DFT results

* AgBiS2 (space group R-3m, no. 166): revTPSS (remark: doubtful: it includes the strain energy of another functional's geometry) enthalpy of formation -0.23 eV per atom [measured: AgBiS2 (phase not stated): formation enthalpy = -118.6 kJ/mol, or -0.3073 eV/atom (298 K, EMF)]
* CdAs2O6 (space group P-31m, no. 162), +1.5% uniaxial strain parallel to [0001]: DFT-LDA energy difference ΔE with respect to the unstrained lattice 1.154 meV per atom, uniaxial stress σ (positive in tension) 2.262 GPa
* SrAgCl (space group P4/nmm, no. 129): vdW-DF3-opt2 enthalpy of formation -1.38 eV per atom
* W2Mo2SSe7 (space group P3m1, no. 156), neutral Mo vacancy (VMo) (site 2 of 2), 36-atom supercell: PBE+D3(BJ) (remark: doubtful: the moment doesn't fit the electron count, so bands are partly filled on this k-mesh) net magnetic moment of the simulation cell (spin only) 0.751 μ_B, largest local spin magnetic moment μ_spin 0.133 μ_B
* InGaNAs (space group Pmm2): GGA-PBEsol lowest Γ-point phonon frequency excluding acoustic modes (imaginary reported as negative) 77.31 cm⁻¹
* ScAl2N3 (space group P3m1), on the lattice of GaAl2N3: GW (G0W0 from PBE) calculated lowest direct bandgap 4.149 eV
* SrCaCu2 (space group P-6m2, no. 187): r²SCAN+rVV10 atomic volume 28.3 A^3/atom
* CaSO4 (space group I4_1/a, no. 88): r²SCAN density 3.31 g cm⁻³, cohesive energy 5.07 eV per atom [measured: CaSO4 (Cmcm): cohesive energy = 2887.8 kJ/mol (298.15 K, enthalpy of atomisation at 298 K); CaSO4 (anhydrite II, Cmcm): density = 2.95 g/cm³]
* PtAuCu6 (space group Fm-3m, no. 225): EAM (force field) atomic volume 12.4 A^3/atom
* Na2PuF6 (space group P-3, no. 147): r²SCAN enthalpy of formation -3.55 eV per atom
* NaCoF4 (space group Fdd2, no. 43): r²SCAN+U max. AM spin splitting 0.24 eV, average altermagnetic (AM) splitting of opposite-spin bands 0.045 eV, altermagnetic (AM) stabilisation energy ΔE = min(E_non-AM) − min(EAM) 17.5 meV per magnetic atom
* LuFeAl2 (space group Cmcm): r²SCAN density 6.78 g cm⁻³, decomposition energy (negative if stable) 90 meV per atom, cohesive energy 4.37 eV per atom, DOS(EF) 0.55 per eV per atom
* Zn2CdS3 (space group Cmc2_1, no. 36): r²SCAN enthalpy of formation -0.92 eV per atom
* NbTeSe (space group C2/m, no. 12): vdW-DF3-opt2 magnetic moment 0.00 μB per atom
* LiTiCu4 (space group F-43m, no. 216): r²SCAN density 6.56 g cm⁻³, decomposition energy (negative if stable) 82 meV per atom, cohesive energy 3.63 eV per atom, DOS(EF) 0.80 per eV per atom
* GeSi3O8 (space group C2, no. 5), neutral F interstitial defect (F(i)), 24-atom supercell: HSE06@PBE calculated largest eigenvalue gap in the neighborhood of the Fermi level 5.508 eV, calculated HOMO-LUMO energy gap ΔEHL 0.943 eV, net magnetic moment of the simulation cell (spin only) 1 μ_B, largest local spin magnetic moment μ_spin 0.212 μ_B